DFT results

crystal	space group	system	theory	remark	result
Ga2Sn	P6_3/mmc, No. 194	-	r²SCAN	-	imaginary part of the dielectric constant due to interband transitions at 0.5 eV 224; imaginary part of the dielectric constant due to interband transitions at 0.75 eV 136; imaginary part of the dielectric constant due to interband transitions at 1 eV 94; imaginary part of the dielectric constant due to interband transitions at 1.25 eV 63; imaginary part of the dielectric constant due to interband transitions at 1.5 eV 40; imaginary part of the dielectric constant due to interband transitions at 2 eV 15
LuAl3C3	P63/mmc	-	HSE06 + SOC	-	intrinsic conductivity normalised by the relaxation time τ at 600 K 0.0075 ×10¹⁸ per Ω m s; intrinsic conductivity normalised by the relaxation time τ at 900 K 0.13 ×10¹⁸ per Ω m s
Pb2OF2	P4_2/nmc, No. 137	gap: HSE06, wavelength: 589, thickness: 500	r2SCAN with spin-orbit coupling, by independent particles and with the shift to HSE06's gap	-	polarization anisotropy of the absorption onset with spin-orbit coupling 0.20 eV; absorption coefficient α at λ = 589 nm (SOC included) 0 per μm; maximum theoretical photovoltaic efficiency of a 500 nm thick absorber layer including spin-orbit coupling 0.1 %; ion-clamped dielectric constant (independent-particle approximation, SOC included) 4.10; Abbe number including spin–orbit coupling 18.6
RuOF3	P2_12_12_1, No. 19	at 300 K	r²SCAN	-	frequency ω at which the normalized cumulative κL reaches 50% 56 cm-1; frequency ω at which the normalized cumulative κL reaches 90% 184 cm-1
Sc3ZrAu4	R-3m, No. 166	-	r²SCAN	-	CIELAB lightness L* 66; redness (a*) 14; CIE 1976 b* coordinate 9; CIELAB chroma C* 17
Nb2Fe	Imma, No. 74	double counting: fixed, bands: pbesol, kelvin: 600	PBEsol+DMFT at 600 K with a fixed double counting, paramagnetic	-	PM-state E_gap (DMFT) 0.0 eV; m*/m_DFT from DMFT 1.73; DMFT-calculated electronic heat capacity coefficient per f.u. 10.9 mJ/(mol K²); largest PM-state long-lived site magnetic moment along one axis calculated with DMFT 0.75 μB; max. local √⟨m_z²⟩ (DMFT) 1.93 μB
Pr6RuBr10 (010) surface	P-1, No. 2	Br termination above Br and Pr, from the bulk band edges	HSE	4f levels left out	surface electron affinity χ 3.47 eV
ZrS (zirconium monosulfide)	P4/nmm, No. 129	-1% biaxial strain in the (001) plane	PET-MAD-S 1.6 (machine-learned potential)	doubtful: it relaxed to a cell whose proportions differ from the given one's by over 8%	energy difference ΔE with respect to the unstrained lattice 3.557 meV per atom; direction-averaged in-plane stress σip (positive for tension) -3.027 GPa